Calculated properties

## ZrCu₂Te₃ (C2/m, monoclinic)
r2SCAN+rVV10 results
total spin moment: 0.00 μB/formula unit

## VBa₆SiO₁₀ (I4̄2m, tetragonal)
PBEsol results
remark: another spin order may be lower
total spin moment: 1.00 μB/formula unit

## VScAs (Pnma, orthorhombic)
r2SCAN results
total spin moment: 0.00 μB per formula unit

## K2NpPuN4 (P2/m)
r2SCAN results
total spin moment per formula unit: 5.00 μB

## Co₄Pt₄Si₃Ge (Pm, monoclinic)
PBEsol results
remark: another spin order may be lower
total spin moment: 2.06 μB/formula unit

## RuZrP₂ (Pbcm, orthorhombic)
r2SCAN+rVV10 results
total magnetic moment: 0.00 μB/formula unit

## PdNi₅Nb₂ (P2₁/m, monoclinic)
r2SCAN results
net magnetic moment: 0.00 μB per formula unit

## Pd₅VAs (P4/mmm, tetragonal)
PBEsol results
total magnetic moment: 1.83 μB/formula unit